At the HSE06 + spin-orbit coupling level, holes in colquiriite-type LiCaGaF<sub>6</sub> (remark: The holes are so heavy that they may hop rather than move in bands, which the calculation assumes) shows a Seebeck coefficient α for a doping density of 1e+18/cm³ at 900 K of 988 μV/K, a Seebeck coefficient α for a doping density of 1e+19/cm³ at 900 K of 790 μV/K, a Seebeck coefficient α for a doping density of 1e+20/cm³ at 900 K of 591 μV/K and a Seebeck coefficient α for a doping density of 1e+21/cm³ at 900 K of 393 μV/K. According to r²SCAN + spin-orbit coupling, holes in WO<sub>3</sub> (tungstic oxide) in Pbcm has a Seebeck coefficient α for a doping density of 1e+18/cm³ at 900 K of 826 μV/K, a Seebeck coefficient α for a doping density of 1e+19/cm³ at 900 K of 628 μV/K, a Seebeck coefficient α for a doping density of 1e+20/cm³ at 900 K of 430 μV/K and a Seebeck coefficient α for a doping density of 1e+21/cm³ at 900 K of 234 μV/K. At the HSE06 + spin-orbit coupling level, holes in CaAl<sub>2</sub>O<sub>4</sub> (calcium monoaluminate) in P6<sub>3</sub> shows a Seebeck coefficient α for a doping density of 1e+18/cm³ at 900 K of 782 μV/K, a Seebeck coefficient α for a doping density of 1e+19/cm³ at 900 K of 584 μV/K, a Seebeck coefficient α for a doping density of 1e+20/cm³ at 900 K of 386 μV/K and a Seebeck coefficient α for a doping density of 1e+21/cm³ at 900 K of 191 μV/K. According to r²SCAN + spin-orbit coupling, electrons in Ba<sub>3</sub>Al<sub>2</sub>P<sub>4</sub> in C2/c has a Seebeck coefficient α for a doping density of 1e+18/cm³ at 900 K of -695 μV/K, a Seebeck coefficient α for a doping density of 1e+19/cm³ at 900 K of -499 μV/K, a Seebeck coefficient α for a doping density of 1e+20/cm³ at 900 K of -302 μV/K and a Seebeck coefficient α for a doping density of 1e+21/cm³ at 900 K of -116 μV/K. According to HSE06 + spin-orbit coupling, electrons in Nb<sub>2</sub>MoO<sub>8</sub> in P1 has a Seebeck coefficient α for a doping density of 1e+18/cm³ at 900 K of -714 μV/K, a Seebeck coefficient α for a doping density of 1e+19/cm³ at 900 K of -517 μV/K, a Seebeck coefficient α for a doping density of 1e+20/cm³ at 900 K of -324 μV/K and a Seebeck coefficient α for a doping density of 1e+21/cm³ at 900 K of -171 μV/K. At the r²SCAN + spin-orbit coupling level, holes in SrYO(BO<sub>3</sub>) in Pnma shows a Seebeck coefficient α for a doping density of 1e+18/cm³ at 900 K of 816 μV/K, a Seebeck coefficient α for a doping density of 1e+19/cm³ at 900 K of 618 μV/K, a Seebeck coefficient α for a doping density of 1e+20/cm³ at 900 K of 420 μV/K and a Seebeck coefficient α for a doping density of 1e+21/cm³ at 900 K of 222 μV/K. According to r²SCAN + spin-orbit coupling, electrons in Ba<sub>2</sub>Cu<sub>2</sub>S<sub>3</sub> in C2/m (remark: The undoped crystal's own electrons and holes change the coefficient by 10 μV/K or more up to 10¹⁹ per cm³ at 900 K, and the second set's often at heavier doping and lower temperature too. Those values hang on the gap, and on giving electrons and holes the same relaxation time. r2SCAN usually makes a gap too narrow. HSE06 gives these bands a gap of 1.49 eV) has a Seebeck coefficient α for a doping density of 1e+18/cm³ at 900 K of -312 μV/K, a Seebeck coefficient α for a doping density of 1e+19/cm³ at 900 K of -378 μV/K, a Seebeck coefficient α for a doping density of 1e+20/cm³ at 900 K of -210 μV/K and a Seebeck coefficient α for a doping density of 1e+21/cm³ at 900 K of -73 μV/K. According to r²SCAN + spin-orbit coupling, electrons in AlSnSe in R-3m (remark: The undoped crystal's own electrons and holes change the coefficient by 10 μV/K or more up to 10²¹ per cm³ at 300 K, up to 10²¹ at 600 K and up to 10²¹ at 900 K, and the second set's often at heavier doping and lower temperature too. Those values, of which some even have their sign reversed, hang on the overlap, and on giving electrons and holes the same relaxation time. r2SCAN can close a real gap. HSE06 gives these bands no gap) has a Seebeck coefficient α for a doping density of 1e+18/cm³ at 900 K of -36 μV/K, a Seebeck coefficient α for a doping density of 1e+19/cm³ at 900 K of -37 μV/K, a Seebeck coefficient α for a doping density of 1e+20/cm³ at 900 K of -41 μV/K and a Seebeck coefficient α for a doping density of 1e+21/cm³ at 900 K of -65 μV/K.